r2SCAN gives Al<sub>2</sub>NbZn (P4/mmm) a shear modulus μ of 87.7 GPa, a Young's modulus (Y) of 216 GPa, a Poisson's ratio of 0.23, a mass per unit volume of 5.76 g/cm3, an inverse volume compressibility of 135 GPa and an A<sub>U</sub> of 0.23.
r2SCAN+rVV10 predicts that Bi<sub>2</sub>MgSn (I-42d) has a shear modulus μ of 13.4 GPa, a Young's modulus (Y) of 35.7 GPa, a Poisson's ratio of 0.33, a mass per unit volume of 6.27 g/cm3, an inverse volume compressibility of 35.6 GPa and an A<sub>U</sub> of 0.82.
r2SCAN gives Mg2Rh4AlGe (P4/mmm) a shear modulus μ of 98.0 GPa, a Young's modulus (Y) of 249 GPa, a Poisson's ratio of 0.27, a mass per unit volume of 8.43 g/cm3, an inverse volume compressibility of 179 GPa and an A<sub>U</sub> of 0.00.
r2SCAN predicts that Ba<sub>2</sub>CuPd<sub>2</sub> (Immm) has a shear modulus μ of 17.7 GPa, a Young's modulus (Y) of 47.3 GPa, a Poisson's ratio of 0.34, a mass per unit volume of 7.17 g/cm3, an inverse volume compressibility of 47.7 GPa and an A<sub>U</sub> of 0.65.
r2SCAN gives ZrCuGeSb (P4/nmm) a shear modulus μ of 53.6 GPa, a Young's modulus (Y) of 138 GPa, a Poisson's ratio of 0.28, a mass per unit volume of 7.71 g/cm3, an inverse volume compressibility of 104 GPa and an A<sub>U</sub> of 0.47.
r2SCAN gives Sr<sub>2</sub>C<sub>12</sub>HF (P-6m2) a shear modulus μ of 89 GPa and a Young's modulus (Y) of 221 GPa.
r2SCAN predicts that inverse Heusler CoFe<sub>2</sub>Ga has a shear modulus μ of 58.1 GPa, a Young's modulus (Y) of 157 GPa, a Poisson's ratio of 0.35, a mass per unit volume of 8.49 g/cm3, an inverse volume compressibility of 173 GPa and an A<sub>U</sub> of 7.3.
r2SCAN predicts that Au<sub>5</sub>Cu<sub>4</sub>Mg (P4/mmm) has a shear modulus μ of 24.5 GPa, a Young's modulus (Y) of 69.2 GPa, a Poisson's ratio of 0.42, a mass per unit volume of 13.9 g/cm3, an inverse volume compressibility of 137 GPa and an A<sub>U</sub> of 37.
r2SCAN gives Ba2CuAu (Pmc21) a shear modulus μ of 12.1 GPa, a Young's modulus (Y) of 31.5 GPa, a Poisson's ratio of 0.30, a mass per unit volume of 6.76 g/cm3, an inverse volume compressibility of 25.1 GPa and an A<sub>U</sub> of 0.50.
r2SCAN gives Au<sub>2</sub>F<sub>12</sub>Mg (C2/c) a shear modulus μ of 16.9 GPa, a Young's modulus (Y) of 42.5 GPa, a Poisson's ratio of 0.25, a mass per unit volume of 5.51 g/cm3, an inverse volume compressibility of 27.8 GPa and an A<sub>U</sub> of 0.45.
r2SCAN gives Mg8RuGa2 (C2/m) a shear modulus μ of 28.5 GPa, a Young's modulus (Y) of 72.1 GPa, a Poisson's ratio of 0.27, a mass per unit volume of 3.38 g/cm3 and an inverse volume compressibility of 51.0 GPa.
r2SCAN+rVV10 gives BaCuBi (P63/mmc) a shear modulus μ of 30.0 GPa, a Young's modulus (Y) of 73.7 GPa, a Poisson's ratio of 0.23, a mass per unit volume of 7.50 g/cm3, an inverse volume compressibility of 44.2 GPa and an A<sub>U</sub> of 0.15.
r2SCAN gives CaSc2Au3 (P4/mmm) a shear modulus μ of 32.7 GPa, a Young's modulus (Y) of 87.4 GPa, a Poisson's ratio of 0.34, a mass per unit volume of 9.65 g/cm3, an inverse volume compressibility of 88.7 GPa and an A<sub>U</sub> of 0.28.
r2SCAN predicts that La4IrZn (F-43m) has a shear modulus μ of 18.5 GPa, a Young's modulus (Y) of 49.5 GPa, a Poisson's ratio of 0.34, a mass per unit volume of 7.68 g/cm3, an inverse volume compressibility of 50.5 GPa and an A<sub>U</sub> of 0.06.
r2SCAN+U gives BaCaCrF7 (P21/c) a shear modulus μ of 24 GPa and a Young's modulus (Y) of 64 GPa.
r2SCAN+rVV10 gives AlGaSrTe<sub>4</sub> (P4/nbm) a shear modulus μ of 17.7 GPa, a Young's modulus (Y) of 44.0 GPa, a Poisson's ratio of 0.24, a mass per unit volume of 5.04 g/cm3, an inverse volume compressibility of 28.2 GPa and an A<sub>U</sub> of 0.45.